First-principles data

Al2SiS in I-42d; HSE06+D3; unit cell volume 334.4 Å³; number of atoms in the cell 16; volume per atom 20.90 Å³
CrTiVS4 in Cm, No. 8; r2SCAN meta-GGA; unit cell volume (14 atoms) 239.0 Å³
Ca4HfN4 in P-1, No. 2; HSE06+D3; unit cell volume (Z = 2) 290.5 Å³
Sc4AuC2S in P-6m2, No. 187; r2SCAN meta-GGA; unit cell volume (Z = 1) 128.5 Å³
neodymium oxide bromide in P4/nmm, No. 129; r2SCAN+D3(BJ) (remark: doubtful: the cells may be in different spin or electronic states, so their differences needn't come from the stated change); unit cell volume 121.2 Å³; number of atoms in the cell 6
orthorhombic plumbous oxide; r2SCAN+D3(BJ); unit cell volume 155.1 Å³; number of formula units Z 4
high-temperature Ru2Ge3; DFT (PBEsol); unit cell volume 300.7 Å³; number of formula units Z 4
Cs2NaYbI6 in Fm-3m, No. 225; r2SCAN+rVV10; unit cell volume 1742 Å³; number of atoms in the cell 40; volume per atom 43.56 Å³